DFT results

PbAg4Li2Br8 [C2/m, No. 12] by r²SCAN+rVV10 → density 5.76 g cm⁻³, energy above the convex hull of competing phases 35 meV per atom, cohesive energy Ec 2.93 eV per atom
MgCu32Sr15O32 [C2, No. 5] by B3LYP → density 5.20 g cm⁻³, energy above the convex hull of competing phases 18 meV per atom
KCuSe [P63/mmc] by r²SCAN → density 4.18 g cm⁻³, energy above the convex hull of competing phases 13 meV per atom, cohesive energy Ec 3.23 eV per atom
a-Ti0.62Nb0.23La0.1Zr0.05O2.06 by r²SCAN+rVV10 (remark: a learned potential made the glass) → density 4.52 g cm⁻³
SrCrO4B [Pnma, No. 62] by r²SCAN+U → density 4.40 g cm⁻³, energy above the convex hull of competing phases 50 meV per atom
Hf5Si3N [P63/mcm, No. 193] by r²SCAN → density 11.30 g cm⁻³, energy above the convex hull of competing phases -15 meV per atom, cohesive energy Ec 6.72 eV per atom, density of states at the Fermi level 0.30 per eV per atom
Ti4LaSe8 [R-3m, No. 166] by r²SCAN → density 4.90 g cm⁻³
a-Al0.56Si0.31Ti0.13O1.72 by r²SCAN+rVV10 (remark: a learned potential made the glass) → density 2.888 g cm⁻³, elastic modulus (E) 105.337 GPa, mean cationic coordination number ⟨CN⟩ 4.413, average bond distance 1.767 Å, energy of formation -3.114 eV per atom